DFT results

DD-RSH-CAM gives an oxygen vacancy in triclinic magnesium pyroborate (Wyckoff site 2i, x = 0.06, y = 0.86, z = 0.3) a (0/+2) charge transition level above the VBM of 4.90 eV, a (0/+2) charge transition level below the CBM of 4.81 eV, a (−1/0) charge transition level above the VBM of 7.85 eV, a (−1/0) charge transition level below the CBM of 1.86 eV, a (−2/−1) charge transition level above the VBM of 8.25 eV and a (−2/−1) charge transition level below the CBM of 1.46 eV.